DFT results

Sr3CrTaO7 (I4mm)
functional: PBE+U
conventional cell volume (24 atoms): 333.8 Å³

arsenopyrite-type FeAsSe
functional: DFT (PBEsol)
unit cell volume (12 atoms): 183.1 Å³

face-centered cubic Ru
functional: GFN1-xTB (tight binding)
unit cell volume (4 atoms): 56.19 Å³

ZrSn3Se3S5 (P1)
functional: DFT-LDA
conventional cell volume: 272.4 Å³
number of atoms in the cell: 12

Ag3Al5 (Cm)
functional: PET-MAD-S 1.6 (machine-learned potential)
unit-cell volume (Z = 2): 261.5 Å³

Ta2Se5 (C2/c)
functional: SevenNet-l3i5+D3(BJ) (machine-learned potential)
cell volume V: 642.5 Å³
number of atoms in the cell: 28
volume per atom: 22.95 Å³

PbAg2O2 (I41/amd)
functional: r2SCAN meta-GGA
volume of the unit cell (Z = 4): 337.4 Å³

Ti2TaNbC4 (Pmmm)
functional: DFT (PBEsol)
unit cell volume: 83.85 Å³
number of formula units Z: 1

Zr2PdAg3Al2 (P3m1)
functional: MACE-MPA-0 (machine-learned potential)
cell volume: 148.9 Å³
number of formula units Z: 1

B2 RuTi
functional: DFT (PBEsol)
conventional cell volume (2 atoms): 28.20 Å³

Sc4CSeS2 (I4/mmm)
functional: DFT-LDA
cell volume V: 258.6 Å³
number of atoms in the cell: 16

wurtzite AlSb (P63mc)
functional: DFT (PBE)
cell volume (4 atoms): 121.0 Å³
volume per atom: 30.24 Å³

InBiO4 (Cmmm)
functional: vdW-DF2
cell volume V (12 atoms): 177.6 Å³

Rb2Au2Zr2PN3 (Fmm2)
functional: DFT (PBEsol)
unit cell volume: 997.8 Å³
number of formula units Z: 4

SnP2 (P-421m)
functional: HSE06 hybrid DFT
volume of the unit cell (6 atoms): 138.9 Å³

rocksalt InAs (Fm-3m)
functional: GFN1-xTB (tight binding)
conventional cell volume: 156.1 Å³
number of formula units Z: 4
volume per atom: 19.51 Å³

Pb3O4 (Pbam)
functional: HSE06 hybrid DFT
conventional cell volume: 244.6 Å³
number of formula units Z: 2
volume per atom: 17.47 Å³

Sc2HfSi2 (P4/mbm)
functional: r2SCAN meta-GGA
unit cell volume: 189.1 Å³
number of atoms in the cell: 10

Cs2RbCl3 (P-3m1)
functional: DFT (PBEsol)
unit cell volume (Z = 1): 233.8 Å³

Cu2O3 (R-3c)
functional: r2SCAN meta-GGA
cell volume V (hexagonal axes): 281.1 Å³
number of atoms in the cell: 30
volume per atom: 9.370 Å³

Si4GeSn3 (P2)
functional: r2SCAN+rVV10
volume of the unit cell: 202.3 Å³
number of atoms in the cell: 8

AgFeS2 (I-4)
functional: DFT (PBEsol)
unit cell volume (16 atoms): 308.7 Å³

Pd2PtGa (P4/mbm)
functional: r2SCAN meta-GGA
volume of the conventional unit cell: 118.3 Å³
number of atoms in the cell: 8

InGa3P2Sb2 (P3m1)
functional: r2SCAN meta-GGA
cell volume V: 206.9 Å³
number of formula units Z: 1
volume per atom: 25.86 Å³

CoB (P213)
functional: r2SCAN meta-GGA
conventional cell volume (8 atoms): 62.32 Å³

VRe2Mn (Fm-3m)
functional: r2SCAN meta-GGA
volume of the conventional unit cell: 219.4 Å³
number of formula units Z: 4

Sr2SbVO6 (Amm2)
functional: PET-OMat-S (machine-learned potential)
unit-cell volume (Z = 2): 323.7 Å³

Be6As3P (P42/nmc)
functional: r2SCAN meta-GGA
volume of the unit cell: 576.4 Å³
number of formula units Z: 4

DyMoB4 (Pbam)
functional: DFT (PBEsol)
unit cell volume (Z = 4): 246.1 Å³

wurtzite BAs (P63mc)
functional: GFN1-xTB (tight binding)
unit cell volume (4 atoms): 52.26 Å³

HfNb2Al (P42/mmc)
functional: r2SCAN meta-GGA
unit cell volume (Z = 2): 147.0 Å³

AgInS2 (P3m1)
functional: OFR2
volume of the unit cell: 97.47 Å³
number of atoms in the cell: 4
volume per atom: 24.37 Å³